Computed values

NbMnCo (space group Imma, No. 74) was studied in DFT (r2SCAN), where its unit cell volume (12 atoms) equals 160.2 Å³.
Mg2ZnAl6 (space group C2/m) was studied in PET-MAD-S 1.6 (machine-learned potential), where its unit cell volume (Z = 2) equals 325.4 Å³ and its volume per atom equals 18.08 Å³.
Ni2GaSb (space group Pmn21, No. 31) was studied in PET-OMat-S (machine-learned potential), where its unit cell volume (8 atoms) equals 123.5 Å³ and its volume per atom equals 15.44 Å³.
CsCl2 (space group C2/m, No. 12) was studied in DFT-PBEsol, where its unit cell volume (Z = 4) equals 451.6 Å³.
Within DFT-PBEsol, rhombohedral KNbO3 (space group R3m) is found to have a unit cell volume (hexagonal axes) of 192.3 Å³ and a number of formula units Z of 3.
Within DFT-PBEsol, yttrium chromate(V) (space group I41/amd, No. 141) is found to have a unit cell volume of 311.3 Å³ and a number of formula units Z of 4.
Within DFT (r2SCAN), Na2LiAs2 (space group C2/m, No. 12) is found to have a unit cell volume (Z = 4) of 430.6 Å³.
Within r2SCAN+rVV10, HfSn2S4 (space group Pnma, No. 62) is found to have a unit cell volume (28 atoms) of 663.0 Å³ and a volume per atom of 23.68 Å³.
Within r2SCAN+rVV10, Ba2P2PoS5 (space group P-1, No. 2) is found to have a unit cell volume of 547.0 Å³ and a number of formula units Z of 2.
MgAgInSi (space group Cm, No. 8) was studied in DFT (LDA), where its unit cell volume (Z = 2) equals 160.0 Å³.
Ti2Ir2PtZn (space group C2/m, No. 12) was studied in DFT (r2SCAN), where its unit cell volume (12 atoms) equals 175.3 Å³.
K2ZrCl4Br2 (space group I4/m, No. 87) was studied in SevenNet-0 (machine-learned potential), where its unit cell volume (Z = 2) equals 585.9 Å³.